First-principles data

* Pt2Hg2O7 (Fd-3m): MACE-MPA-0 (machine-learned potential) volume of the conventional unit cell (88 atoms) 1116 Å³
* tetragonal AgCuZnSiSe$_{4}$ (I$\bar{4}$, tetragonal): r2SCAN meta-GGA volume of the conventional unit cell 362.0 Å³, number of atoms in the cell 16
* cubic Sr$_{2}$PbSnO$_{6}$ (Fm$\bar{3}$m, cubic): DFT-LDA volume of the conventional unit cell 562.3 Å³, number of atoms in the cell 40
* tetragonal Ni$_{14}$Pd$_{2}$B (I4/mmm, tetragonal): r2SCAN meta-GGA volume of the conventional unit cell 372.6 Å³, number of formula units Z 2
* hexagonal LuCo$_{2}$Al$_{3}$ (P6/mmm, hexagonal): r2SCAN meta-GGA volume of the conventional unit cell 91.44 Å³, number of formula units Z 1
* tetragonal CuAuMnGeSe$_{4}$ (I$\bar{4}$, tetragonal): PET-OMat-S (machine-learned potential) volume of the conventional unit cell (16 atoms) 387.8 Å³
* trigonal LuBiAlTe$_{3}$ (P$\bar{3}$m1, trigonal): optB88-vdW volume of the conventional unit cell 412.3 Å³, number of atoms in the cell 12
* rock salt CuI: r2SCAN+rVV10 volume of the conventional unit cell (Z = 4) 182.1 Å³
* SrRh2B2 (Fddd): SevenNet-l3i5 (machine-learned potential) volume of the conventional unit cell (Z = 8) 616.6 Å³, volume per atom 15.42 Å³
* α-TeO$_{2}$: r2SCAN+rVV10 volume of the conventional unit cell 175.0 Å³, number of formula units Z 4
* orthorhombic Cd$_{5}$S$_{3}$Te$_{2}$ (Imm2, orthorhombic): DFT (PBEsol) volume of the conventional unit cell 561.6 Å³, number of formula units Z 2
* rhombohedral Nb$_{8}$Te$_{3}$ (R$\bar{3}$m, rhombohedral): optPBE-vdW volume of the conventional unit cell (hexagonal axes) 669.2 Å³, number of formula units Z 3
* rock-salt AgCl (Fm-3m): BLYP volume of the conventional unit cell 190.5 Å³, number of atoms in the cell 8
* tetragonal Mg$_{2}$VAs$_{2}$O$_{9}$ (I4cm, tetragonal): PBE+U volume of the conventional unit cell 826.6 Å³, number of atoms in the cell 56
* tetragonal Re$_{3}$Si (P4$_{2}$/n, tetragonal): r2SCAN meta-GGA volume of the conventional unit cell (32 atoms) 450.9 Å³
* monoclinic Sc$_{7}$InO$_{12}$ (Pm, monoclinic): vdW-DF2 volume of the conventional unit cell 228.6 Å³, number of atoms in the cell 20
* rhombohedral Bi$_{2}$Sn$_{3}$Se$_{6}$ (R$\bar{3}$m, rhombohedral): r2SCAN+rVV10 volume of the conventional unit cell (hexagonal axes, Z = 3) 919.4 Å³, volume per atom 27.86 Å³
* tetragonal MgSO$_{4}$ (I4$_{1}$/amd, tetragonal): HSE06 hybrid DFT volume of the conventional unit cell (Z = 4) 247.4 Å³, volume per atom 10.31 Å³
* tetragonal Sc$_{2}$TiGeC (P4/mmm, tetragonal): DFT (PBEsol) volume of the conventional unit cell 79.38 Å³, number of formula units Z 1, volume per atom 15.88 Å³
* Fe5Co2PtNi2 (P4mm): r2SCAN meta-GGA volume of the conventional unit cell (Z = 1) 119.6 Å³, volume per atom 11.96 Å³
* trigonal MgInVCl$_{6}$ (P312, trigonal): PET-OMat-S (machine-learned potential) volume of the conventional unit cell (Z = 1) 250.2 Å³
* cubic Ca$_{2}$AgAs (Fm$\bar{3}$m, cubic): r2SCAN meta-GGA volume of the conventional unit cell (Z = 4) 384.0 Å³
* orthorhombic LaZn$_{2}$ (Imma, orthorhombic): PET-OMat-S (machine-learned potential) volume of the conventional unit cell 270.5 Å³, number of formula units Z 4
* Na2YBiSe4 (P2/m): HSE06 hybrid DFT volume of the conventional unit cell 210.7 Å³, number of formula units Z 1
* rhombohedral BiTlSe$_{2}$ (R$\bar{3}$m, rhombohedral): DFT (PBEsol) volume of the conventional unit cell (hexagonal axes, 12 atoms) 345.4 Å³
* Al2Sc2InN5 (C2/m): PET-OMat-S (machine-learned potential) volume of the conventional unit cell 212.4 Å³, number of formula units Z 2
* monoclinic LiNpSn$_{2}$Br$_{8}$ (P2/m, monoclinic): r2SCAN+rVV10 volume of the conventional unit cell 392.2 Å³, number of formula units Z 1
* jalpaite (Ag$_{3}$CuS$_{2}$): DFT (PBE) volume of the conventional unit cell 924.0 Å³, number of atoms in the cell 48
* trigonal AlB$_{2}$N$_{3}$ (P3m1, trigonal): AM05 volume of the conventional unit cell (6 atoms) 44.13 Å³
* trigonal Al$_{3}$P$_{2}$As (P3m1, trigonal): DFT (PBE) volume of the conventional unit cell (Z = 1) 130.7 Å³, volume per atom 21.78 Å³
* trigonal SrZn$_{2}$PAs (P3m1, trigonal): DFT (PBEsol) volume of the conventional unit cell (5 atoms) 104.5 Å³, volume per atom 20.90 Å³
* rhombohedral GaIn$_{4}$As$_{3}$P$_{2}$ (R3m, rhombohedral): SG4 volume of the conventional unit cell (hexagonal axes) 776.4 Å³, number of atoms in the cell 30